Simulation summary

At the PBE level, LiCoAlH5 (P4/nmm) shows a unit cell volume of 113.3 Å³, a number of formula units Z of 2 and a volume per atom of 7.080 Å³.
At the r2SCAN level, Sr2NiCu (R3m) shows a unit-cell volume (hexagonal axes) of 359.3 Å³ and a number of atoms in the cell of 12.
At the HSE06 level, Fe2O3 (#58) shows a unit cell volume of 159.6 Å³, a number of formula units Z of 2 and a volume per atom of 15.96 Å³.
At the r2SCAN level, MnPd6Ag3 (P21/m) shows a unit cell volume of 312.4 Å³ and a number of atoms in the cell of 20.
At the PET-OMat-S (machine-learned potential) level, V2WMo (#225) shows a unit cell volume of 233.2 Å³ and a number of atoms in the cell of 16.
At the HSEsol level, reidite (ZrSiO4) (I41/a) shows a unit cell volume (Z = 4) of 230.2 Å³.
According to LAK, TiGeN2O (Cc) has a unit cell volume (20 atoms) of 318.3 Å³.
According to LDA, ZrCl (F-43m) has a volume of the unit cell (8 atoms) of 178.2 Å³ and a volume per atom of 22.27 Å³.
According to PET-OMat-S (machine-learned potential), MgZnPt6 (#225) has a cell volume of 490.8 Å³, a number of formula units Z of 4 and a volume per atom of 15.34 Å³.
At the PBEsol level, Al7P2As2Sb3 (#160) shows a cell volume V (hexagonal axes) of 1037 Å³ and a number of formula units Z of 3.
At the PBE level, Cu2SnS4 (R-3m) shows a cell volume V (hexagonal axes) of 418.5 Å³, a number of atoms in the cell of 21 and a volume per atom of 19.93 Å³.
According to PBEsol, HfPdGe (Cmc21) has a cell volume of 204.5 Å³ and a number of atoms in the cell of 12.
At the MS2 level, Sc5Si3 (P63/mcm) shows a cell volume (16 atoms) of 312.0 Å³.
At the r2SCAN level, Nb4Cu3 (#191) shows a unit cell volume (7 atoms) of 106.3 Å³.
At the r2SCAN level, LiMgNiPb (#216) shows a cell volume V (Z = 4) of 260.8 Å³.
According to r2SCAN, AgCuCdSnS4 (#82) has a conventional cell volume of 364.5 Å³ and a number of formula units Z of 2.